Computed values

compound; theory; remark; result
I41/amd ScVO4(101) on P-4m2 Ga2AsP(001) [zincblende (100)]; r2SCAN+rVV10 with HSE06 band edges; -; "Ev(ScVO4) - Ev(Ga2AsP) -3.52 eV; Ec(ScVO4) - Ec(Ga2AsP) -1.14 eV"
F-43m TiNiSn (110)/P-43m Cu3NbSe4 (110) junction; r2SCAN+rVV10 with HSE06 band edges; -; "Ev(TiNiSn) - Ev(Cu3NbSe4) 0.51 eV; Ec(TiNiSn) - Ec(Cu3NbSe4) -1.04 eV"
Pmn21 Te2SO7 (010)/R-3m RbSmSe2 (10-14) junction; r2SCAN+rVV10 with HSE06 band edges; 4f levels left out; "Ev(Te2SO7) - Ev(RbSmSe2) -4.28 eV; Ec(Te2SO7) - Ec(RbSmSe2) -1.97 eV"
Cm AlGa3N4 (010) [wurtzite (11-20)]/Cmc21 Bi2SiO5 (100) junction; r2SCAN+rVV10 with HSE06 band edges; -; Ev(AlGa3N4) - Ev(Bi2SiO5) 0.70 eV
I-42d CdSnP2 (100)/I-42d MgGeAs2 (001) junction, lattice match 3; hybrid DFT (HSE06); not checked against measurements; "Ev(CdSnP2) - Ev(MgGeAs2) -0.16 eV; Ec(CdSnP2) - Ec(MgGeAs2) -0.48 eV"
F-43m ZnTe (110)/F-43m ScNiBi (110) junction; r2SCAN+rVV10 with HSE06 band edges; -; "Ev(ZnTe) - Ev(ScNiBi) -1.55 eV; Ec(ZnTe) - Ec(ScNiBi) 0.277 eV"
P21/m Bi2In4S9 (001)/P-3m1 BaMg2P2 (0001) junction; r2SCAN+rVV10 with HSE06 band edges; -; "Ev(Bi2In4S9) - Ev(BaMg2P2) -1.65 eV; Ec(Bi2In4S9) - Ec(BaMg2P2) -1.11 eV"
P-3m1 MgI2 (0001)/R-3m KDyS2 (0001) junction; r2SCAN+rVV10 with HSE06 band edges; 4f levels left out; "Ev(MgI2) - Ev(KDyS2) -3.82 eV; Ec(MgI2) - Ec(KDyS2) -2.84 eV"
F-43m AlP (100)/Pnma Sr2Si (001) junction; r2SCAN+rVV10 with HSE06 band edges; -; "Ev(AlP) - Ev(Sr2Si) -1.33 eV; Ec(AlP) - Ec(Sr2Si) 0.15 eV"
F-43m InAs (110)/Pnma LaYO3 (100) junction, lattice match 2; r2SCAN+rVV10 with HSE06 band edges; -; "Ev(InAs) - Ev(LaYO3) 2.36 eV; Ec(InAs) - Ec(LaYO3) -3.71 eV"
R-3c Al2O3(01-12) on Pnma BaSi2O5(100); r2SCAN+rVV10 with HSE06 band edges; -; "Ev(Al2O3) - Ev(BaSi2O5) 1.15 eV; Ec(Al2O3) - Ec(BaSi2O5) 2.67 eV"
Pnma YScO3 (001)/P42/mnm CoF2 (100) junction; r2SCAN+rVV10 with HSE06 band edges; -; "Ev(YScO3) - Ev(CoF2) -0.493 eV; Ec(YScO3) - Ec(CoF2) 0.843 eV"
Fm-3m CdF2(111) on Fm-3m CaF2(111); r2SCAN+rVV10; this method missed its lab check; Ev(CdF2) - Ev(CaF2) 0.24 eV
R-3m KLaS2 (0001)/P4/n SrBr2 (110) junction; r2SCAN+rVV10 with HSE06 band edges; -; "Ev(KLaS2) - Ev(SrBr2) 0.909 eV; Ec(KLaS2) - Ec(SrBr2) -1.15 eV"
P-4m2 AlInAs2 (100) [zincblende (110)]/R-3m CsICl2 (12-32) junction; r2SCAN+rVV10 with HSE06 band edges; -; "Ev(AlInAs2) - Ev(CsICl2) 1.29 eV; Ec(AlInAs2) - Ec(CsICl2) -0.52 eV"
P63/mmc MoTe2 (0001)/Fm-3m CaTe (100) junction; r2SCAN+rVV10 with HSE06 band edges; -; "Ev(MoTe2) - Ev(CaTe) -0.423 eV; Ec(MoTe2) - Ec(CaTe) -1.24 eV"
Fm-3m CrN (100)/I-42d CdSnP2 (100) junction; r2SCAN+rVV10 with HSE06 band edges; -; "Ev(CrN) - Ev(CdSnP2) 0.05 eV; Ec(CrN) - Ec(CdSnP2) 0.47 eV"
Amm2 La4O4Se3 (100)/Immm CsO (011) junction; r2SCAN+rVV10 with HSE06 band edges; -; "Ev(La4O4Se3) - Ev(CsO) -0.63 eV; Ec(La4O4Se3) - Ec(CsO) -1.63 eV"
Fd-3m Si(110) on Fm-3m K2Se(110); r2SCAN+rVV10 with HSE06 band edges; -; "Ev(Si) - Ev(K2Se) 1.92 eV; Ec(Si) - Ec(K2Se) 0.0745 eV"
P4/nmm NdOCl (001)/I-42d CuInSe2 (110) junction; r2SCAN+rVV10 with HSE06 band edges; 4f levels left out; "Ev(NdOCl) - Ev(CuInSe2) -2.59 eV; Ec(NdOCl) - Ec(CuInSe2) 2.61 eV"
Fm-3m PbSe (110)/P21/c As2Se3 (010) junction; r2SCAN+rVV10 with HSE06 band edges; -; Ev(PbSe) - Ev(As2Se3) 1.14 eV
I-42d AgAlTe2 (110)/F-43m GaSb (110) junction; hybrid DFT (HSE06); not checked against measurements; "Ev(AgAlTe2) - Ev(GaSb) -0.81 eV; Ec(AgAlTe2) - Ec(GaSb) 0.50 eV"
P-4m2 AlInP2 (100) [zincblende (110)]/Pm-3m CsCl (110) junction; r2SCAN+rVV10 with HSE06 band edges; -; "Ev(AlInP2) - Ev(CsCl) 2.78 eV; Ec(AlInP2) - Ec(CsCl) -1.62 eV"
I4/mmm Ba2HfS4 (101)/P-1 HfZrO4 (110) [baddeleyite (110)] junction; r2SCAN+rVV10 with HSE06 band edges; -; "Ev(Ba2HfS4) - Ev(HfZrO4) 2.02 eV; Ec(Ba2HfS4) - Ec(HfZrO4) -1.72 eV"
Pnma GeSe (100)/R-3m B6O (10-11) junction; r2SCAN+rVV10 with HSE06 band edges; -; "Ev(GeSe) - Ev(B6O) 0.243 eV; Ec(GeSe) - Ec(B6O) -1.23 eV"
R-3 La4Ti3O12 (10-14)/Cmcm Ta3N5 (110) junction; r2SCAN+rVV10 with HSE06 band edges; -; "Ev(La4Ti3O12) - Ev(Ta3N5) -2.24 eV; Ec(La4Ti3O12) - Ec(Ta3N5) 0.0244 eV"
Pm-3m KZnF3(100) on Pm-3m BaSnO3(110), fit 3; r2SCAN+rVV10 with HSE06 band edges; -; "Ev(KZnF3) - Ev(BaSnO3) -1.47 eV; Ec(KZnF3) - Ec(BaSnO3) 2.32 eV"
R-3m RbSmS2 (0001)/Fm-3m MgO (100) junction; r2SCAN+rVV10 with HSE06 band edges; 4f levels left out; "Ev(RbSmS2) - Ev(MgO) 3.92 eV; Ec(RbSmS2) - Ec(MgO) 0.320 eV"
F-43m SiGe (110)/P4/nmm SnO (001) junction; r2SCAN+rVV10 with HSE06 band edges; -; "Ev(SiGe) - Ev(SnO) 0.0406 eV; Ec(SiGe) - Ec(SnO) 0.807 eV"
Fm-3m CsF (110)/Pm-3m CsAu (110) junction, lattice match 2; r2SCAN+rVV10 with HSE06 band edges; -; "Ev(CsF) - Ev(CsAu) -4.06 eV; Ec(CsF) - Ec(CsAu) 2.21 eV"
Fm-3m NaF (100)/R-3m RbLaSe2 (10-14) junction; r2SCAN+rVV10 with HSE06 band edges; -; "Ev(NaF) - Ev(RbLaSe2) -4.36 eV; Ec(NaF) - Ec(RbLaSe2) 1.61 eV"
Fm-3m YN(100) on I-42d SiO2(100), fit 2; r2SCAN+rVV10 with HSE06 band edges; -; "Ev(YN) - Ev(SiO2) 3.57 eV; Ec(YN) - Ec(SiO2) -3.20 eV"